DFT results

| Crystal | Symmetry | Method | Width of hyperbolic range [eV] | Mean interband ε2 from 800 to 2500 nm |
|---|---|---|---|---|
| strontium yttrium telluride (SrYTe2) | #166 | r2SCAN+rVV10 | 0.00 | 3.1 |
| strontium rhodium boride (SrRh12B6) | #166 | r2SCAN | 0.00 | 44 |
| Li1 Sb1 Sn2 Te4 | #10 | r2SCAN+rVV10 | 0.00 | 52 |
| LaGa2Ge2 | I4/mmm | r2SCAN | 0.43 | 31 |
| intermetallic CaCuGa | #62 | r2SCAN | 0.00 | 36 |
| strontium palladium copper germanide (Sr3Pd2Cu2Ge4) | #71 | r2SCAN | 0.34 | 25 |
| Sr2Pd3Zn | P63/mmc | r2SCAN | 0.00 | 35 |
| intermetallic Ni3Al5 | #15 | r2SCAN | 0.00 | 32 |
| intermetallic Sr2Pt3ZnGa4 | #115 | r2SCAN | 0.00 | 40 |
| barium rhodium palladium germanide (Ba2RhPd3Ge4) | #115 | r2SCAN | 0.00 | 32 |
| strontium copper silicide (Sr2Cu2Si) | #15 | r2SCAN | 0.00 | 36 |
| YPd2Si2 | I4/mmm | r2SCAN | 0.00 | 27 |
| Ag1 N1 Te2 | #65 | r2SCAN+rVV10 | 1.51 | 18 |